Calculated properties

Calculations on CsEuO8S2 [P-3] with r2SCAN yield an electron mass (in the ab plane) of 8.7 m_e.
Calculations on Ca2F7Sr [Cm] with r2SCAN yield an electron mass (along a) of 27 m_e.
With r2SCAN+rVV10, we obtain for Br4HgPb [C2/m] an electron mass (along b) of 0.40 m_e, an electron mass (at 9° from the normal to the ab plane) of 0.51 m_e and an electron mass (at 9° from a) of 0.98 m_e.
Calculations on ordered Rb0.4Na0.6Br [C2/m] with r2SCAN+rVV10 yield an electron mass (along b) of 0.36 m_e, an electron mass (along a) of 0.37 m_e and an electron mass (normal to the ab plane) of 0.38 m_e.
Calculations on Br2ClSc2 [C2/m] with r2SCAN+rVV10 yield an electron mass (along b) of 1.4 m_e, an electron mass (at 2° from [10−1]) of 3.5 m_e and an electron mass (at 27° from the normal to the ab plane) of 4.0 m_e.
With r2SCAN+rVV10, we obtain for Cd3Cl3P [Pnma] an electron mass (along a) of 0.26 m_e, an electron mass (along b) of 0.26 m_e and an electron mass (along c) of 0.27 m_e.
With r2SCAN, we obtain for high-temperature clinoenstatite (MgSiO3) [C2/c] an electron mass (normal to the ab plane) of 0.43 m_e, an electron mass (along b) of 0.45 m_e and an electron mass (along a) of 0.47 m_e.
With r2SCAN, we obtain for AmF6KNa [P-1] an electron mass (at 19° from [1−10]) of 30 m_e.
With r2SCAN, we obtain for N3Na2U [C2/m] an electron mass (along b) of 1.5 m_e, an electron mass (at 5° from the normal to the bc plane) of 2.5 m_e and an electron mass (at 5° from c) of 6.8 m_e.
With r2SCAN+rVV10, we obtain for Ac3NpRb3S8 [R-3m] an electron mass (in the ab plane) of 3.2 m_e.
Calculations on Ce2Rb3S6Sc [C2/m] with r2SCAN+rVV10 yield an electron mass (at 11° from [101]) of 0.87 m_e, an electron mass (along b) of 0.88 m_e and an electron mass (at 5° from [10−1]) of 1.0 m_e.
Calculations on Rb2Te3U [C2/m] with r2SCAN+rVV10 yield an electron mass (along a) of 4.3 m_e and an electron mass (along b) of 6.2 m_e.
With r2SCAN, we obtain for BrMg2P [R-3m] an electron mass (in the ab plane) of 0.36 m_e and an electron mass (along c) of 0.31 m_e.
With r2SCAN+rVV10, we obtain for SrHfBr6 [C2/m] an electron mass (at 2° from [101]) of 0.87 m_e, an electron mass (along b) of 1.4 m_e and an electron mass (at 4° from [10−1]) of 6.6 m_e.
Calculations on BaIO6Tl [P-31c] with r2SCAN yield an electron mass (in the ab plane) of 0.44 m_e and an electron mass (along c) of 0.69 m_e.
Calculations on Br6CdCs2Cu [I4/mmm] with r2SCAN+rVV10 yield an electron mass (in the ab plane) of 2.1 m_e and an electron mass (along c) of 36 m_e.
Calculations on Sc3SBr4Cl3 [P3m1] with r2SCAN+rVV10 yield an electron mass (in the ab plane) of 1.4 m_e.
With r2SCAN+rVV10, we obtain for BrHINp [R3m] an electron mass (in the ab plane) of 13 m_e and an electron mass (along c) of 20 m_e.
Calculations on C6H10CoO6 [C2/c] with r2SCAN+U+rVV10 yield an electron mass (at 18° from the normal to the bc plane) of 7.1 m_e, an electron mass (at 18° from c) of 28 m_e and an electron mass (along b) of 30 m_e.
Calculations on BaZn2V2O8 [R-3] with r2SCAN yield an electron mass (in the ab plane) of 6.5 m_e and an electron mass (along c) of 11 m_e.
Calculations on Fe-langasite Fe3O14Si2Sr3Ta with r2SCAN+U yield an electron mass (in the ab plane) of 13 m_e and an electron mass (along c) of 14 m_e.
With r2SCAN+rVV10, we obtain for Bi4Te7V [P-3m1] an electron mass (in the ab plane) of 0.22 m_e and an electron mass (along c) of 1.4 m_e.
With r2SCAN+rVV10, we obtain for C15H9NO4 [P-1] an electron mass (at 12° from [1−11]) of 0.85 m_e, an electron mass (at 22° from a) of 4.6 m_e and an electron mass (at 20° from the normal to the ac plane) of 21 m_e.
With r2SCAN+U+rVV10, we obtain for Ag2Cl8MoTl [P-1] an electron mass (at 11° from c) of 1.7 m_e, an electron mass (at 24° from [1−10]) of 1.9 m_e and an electron mass (at 4° from [110]) of 5.3 m_e.